First-principles data

Mo2LaRbO8 (P4/nnc), substitutional niobium impurity at the molybdenum site (Nb_Mo) / r2SCAN, against HSE06's band edges / depth of the donor charge transition level from the CBM 3.70 eV / min(ET − EV, EC − ET) for the deepest defect level 1.61 eV / EA − EV 1.61 eV / classical capture barrier 1.82 eV / acceptor-related emission peak energy 2.82 eV
MoY2O6 (C2/c), interstitial chlorine (Cl_i) / r2SCAN, against HSE06's band edges / depth of the donor charge transition level from the CBM 2.29 eV / EA − EV 1.13 eV / min(ET − EV, EC − ET) for the deepest defect level 1.13 eV
Cd3Te2Br2 (P-4m2), Se on Br's site / r2SCAN+rVV10, against HSE06's band edges / depth of the donor charge transition level from the CBM 1.24 eV / EA − EV 0.72 eV / min(ET − EV, EC − ET) for the deepest defect level 0.72 eV
ordered Cd0.5Zn0.5Te (I-42d), substitutional tin impurity at the tellurium site (Sn_Te) / r2SCAN+rVV10, against HSE06's band edges / depth of the donor charge transition level from the CBM 1.38 eV / EA − EV 0.83 eV / min(ET − EV, EC − ET) for the deepest defect level 0.83 eV
LaAl3O6 (C2/c), interstitial Co / r2SCAN, against HSE06's band edges / depth of the donor charge transition level from the CBM 1.24 eV / EA − EV 5.15 eV / min(ET − EV, EC − ET) for the deepest defect level 2.73 eV
CdAsP (Pna21), interstitial zinc (Zn_i) / r2SCAN, against HSE06's band edges / depth of the donor charge transition level from the CBM 1.22 eV / min(ET − EV, EC − ET) for the deepest defect level 0.61 eV